DFT results

Q: What does r2SCAN give for NaAcH2F6 (C2/c)?
A: The field gradient Vzz (Na) is 1.09 ×10²¹ V/m², the field gradient's asymmetry (Na) is 0.94, the quadrupole coupling size (Na) is 2.74 MHz, the highest NQR line (Na) is 1.56 MHz, the field gradient Vzz (Ac) is 18.0 ×10²¹ V/m² and the field gradient's asymmetry (Ac) is 0.77.

Q: What does r2SCAN give for Pd14CuAs (Amm2)?
A: The field gradient Vzz (Cu) is 3.16 ×10²¹ V/m², the field gradient's asymmetry (Cu) is 0.09, the quadrupole coupling size (Cu) is 16.8 MHz, the highest NQR line (Cu) is 8.42 MHz, the field gradient Vzz (As) is -4.83 ×10²¹ V/m² and the field gradient's asymmetry (As) is 0.25.

Task: estimate the r2SCAN result for LaNi5Al7 (Imm2).
Answer: field gradient Vzz (La) 5.94 ×10²¹ V/m², field gradient's asymmetry (La) 0.24, quadrupole coupling size (La) 29.6 MHz and highest NQR line (La) 6.30 MHz

Task: estimate the r2SCAN result for Ta6WFe (I4/mmm).
Answer: field gradient Vzz (W) -19.9 ×10²¹ V/m² and field gradient's asymmetry (W) 0.01

Q: What does r2SCAN+U give for FeAlF5 (Immm)?
A: The field gradient Vzz (Fe) is 12.8 ×10²¹ V/m², the field gradient's asymmetry (Fe) is 0.46, the field gradient Vzz (Al) is 0.51 ×10²¹ V/m², the field gradient's asymmetry (Al) is 0.48, the quadrupole coupling size (Al) is 1.82 MHz and the highest NQR line (Al) is 0.524 MHz.

Task: estimate the r2SCAN+rVV10 result for GdAtCl2 (C2/m).
Answer: field gradient Vzz (Gd) -4.81 ×10²¹ V/m², field gradient's asymmetry (Gd) 0.04, quadrupole coupling size (Gd) 148 MHz, highest NQR line (Gd) 73.8 MHz, field gradient Vzz (At) -28.9 ×10²¹ V/m² and field gradient's asymmetry (At) 0.24

Task: estimate the r2SCAN result for Zn4P6N12S (I-43m).
Answer: field gradient Vzz (Zn) -1.95 ×10²¹ V/m², field gradient's asymmetry (Zn) 0.00, quadrupole coupling size (Zn) 5.74 MHz, highest NQR line (Zn) 1.72 MHz, field gradient Vzz (P) -0.80 ×10²¹ V/m² and field gradient's asymmetry (P) 0.00

Q: What does r2SCAN+U give for ZnNiSnO(PO4)2 (Pnma)?
A: The field gradient Vzz (Zn) is -2.42 ×10²¹ V/m², the field gradient's asymmetry (Zn) is 0.07, the quadrupole coupling size (Zn) is 7.14 MHz, the highest NQR line (Zn) is 2.14 MHz, the field gradient Vzz (Ni) is -4.50 ×10²¹ V/m² and the field gradient's asymmetry (Ni) is 0.60.

Task: estimate the r2SCAN+rVV10 result for Sn2AsSe4 (Cc).
Answer: field gradient Vzz (As) -9.63 ×10²¹ V/m², field gradient's asymmetry (As) 0.11, quadrupole coupling size (As) 72.4 MHz and highest NQR line (As) 36.3 MHz

Q: What does r2SCAN give for TiCrGaC (P-3m1)?
A: The field gradient Vzz (Ti) is 2.20 ×10²¹ V/m², the field gradient's asymmetry (Ti) is 0.00, the quadrupole coupling size (Ti) is 13.1 MHz, the highest NQR line (Ti) is 2.81 MHz, the field gradient Vzz (Cr) is 1.30 ×10²¹ V/m² and the field gradient's asymmetry (Cr) is 0.00.

Q: What does r2SCAN+rVV10 give for Ba2ErNpS6 (P21/c)?
A: The field gradient Vzz (Ba) is -3.83 ×10²¹ V/m², the field gradient's asymmetry (Ba) is 0.63, the quadrupole coupling size (Ba) is 21.9 MHz and the highest NQR line (Ba) is 11.6 MHz.

Q: What does r2SCAN give for MnPd6In3 (P21/m)?
A: The field gradient Vzz (Mn) is -1.05 ×10²¹ V/m², the field gradient's asymmetry (Mn) is 0.95, the quadrupole coupling size (Mn) is 8.41 MHz and the highest NQR line (Mn) is 2.24 MHz.

Q: What does r2SCAN give for Y2Sc4Ga3N3 (C2/c)?
A: The field gradient Vzz (Y) is 2.48 ×10²¹ V/m² and the field gradient's asymmetry (Y) is 0.07.

Task: estimate the r2SCAN+rVV10 result for CdBeBr4 (P-42c).
Answer: field gradient Vzz (Cd) 1.12 ×10²¹ V/m², field gradient's asymmetry (Cd) 0.00, field gradient Vzz (Be) 0.031 ×10²¹ V/m², field gradient's asymmetry (Be) 0.98, quadrupole coupling size (Be) 0.040 MHz and highest NQR line (Be) 0.023 MHz

Task: estimate the r2SCAN+U result for rhombohedral CoZrF6 (R-3).
Answer: field gradient Vzz (Co) 9.21 ×10²¹ V/m², field gradient's asymmetry (Co) 0.00, quadrupole coupling size (Co) 93.5 MHz, highest NQR line (Co) 20.0 MHz, field gradient Vzz (Zr) -0.27 ×10²¹ V/m² and field gradient's asymmetry (Zr) 0.00

Task: estimate the r2SCAN+U+rVV10 result for Cs2KCu2Cl6 (C2/m).
Answer: field gradient Vzz (Cs) 1.64 ×10²¹ V/m², field gradient's asymmetry (Cs) 0.60, quadrupole coupling size (Cs) 0.136 MHz, highest NQR line (Cs) 0.028 MHz, field gradient Vzz (K) -1.70 ×10²¹ V/m² and field gradient's asymmetry (K) 0.25

Q: What does r2SCAN give for VNi4Al3 (P4/mmm)?
A: The field gradient Vzz (V) is -1.58 ×10²¹ V/m², the field gradient's asymmetry (V) is 0.00, the quadrupole coupling size (V) is 1.99 MHz, the highest NQR line (V) is 0.426 MHz, the field gradient Vzz (Ni) is -0.70 ×10²¹ V/m² and the field gradient's asymmetry (Ni) is 0.87.

Q: What does r2SCAN give for Ta4WMo (P4/mmm)?
A: The field gradient Vzz (W) is 3.32 ×10²¹ V/m², the field gradient's asymmetry (W) is 0.00, the field gradient Vzz (Mo) is 0.58 ×10²¹ V/m², the field gradient's asymmetry (Mo) is 0.00, the quadrupole coupling size (Mo) is 0.310 MHz and the highest NQR line (Mo) is 0.093 MHz.

Task: estimate the r2SCAN result for SrTcMnP2 (I-4m2).
Answer: field gradient Vzz (Sr) -3.63 ×10²¹ V/m², field gradient's asymmetry (Sr) 0.00, quadrupole coupling size (Sr) 26.8 MHz, highest NQR line (Sr) 4.46 MHz, field gradient Vzz (Tc) 2.53 ×10²¹ V/m² and field gradient's asymmetry (Tc) 0.00

Q: What does r2SCAN give for MgHf4Pd15 (P4/mmm)?
A: The field gradient Vzz (Mg) is 0.22 ×10²¹ V/m², the field gradient's asymmetry (Mg) is 0.00, the quadrupole coupling size (Mg) is 1.08 MHz and the highest NQR line (Mg) is 0.323 MHz.

Q: What does r2SCAN give for Hf3NiIr2Zn2Al (Amm2)?
A: The field gradient Vzz (Ni) is 2.91 ×10²¹ V/m², the field gradient's asymmetry (Ni) is 0.33, the quadrupole coupling size (Ni) is 11.4 MHz, the highest NQR line (Ni) is 5.80 MHz, the field gradient Vzz (Zn) is 2.22 ×10²¹ V/m² and the field gradient's asymmetry (Zn) is 0.18.

Q: What does r2SCAN+rVV10 give for C16H13BrOS (Cc)?
A: The field gradient Vzz (O) is -17.3 ×10²¹ V/m², the field gradient's asymmetry (O) is 0.14, the quadrupole coupling size (O) is 10.7 MHz, the highest NQR line (O) is 3.20 MHz, the field gradient Vzz (S) is -22.0 ×10²¹ V/m² and the field gradient's asymmetry (S) is 0.81.

Q: What does r2SCAN give for YbCuPb (P6_3/mmc)?
A: The field gradient Vzz (Cu) is 3.68 ×10²¹ V/m², the field gradient's asymmetry (Cu) is 0.00, the quadrupole coupling size (Cu) is 19.6 MHz, the highest NQR line (Cu) is 9.78 MHz, the field gradient Vzz (Pb) is 36.8 ×10²¹ V/m² and the field gradient's asymmetry (Pb) is 0.00.

Q: What does r2SCAN+rVV10 give for LaBi2Cu2O4Se2 (I4/mmm)?
A: The field gradient Vzz (O) is 7.65 ×10²¹ V/m², the field gradient's asymmetry (O) is 0.93, the quadrupole coupling size (O) is 4.73 MHz, the highest NQR line (O) is 1.27 MHz, the field gradient Vzz (Se) is -9.21 ×10²¹ V/m² and the field gradient's asymmetry (Se) is 0.00.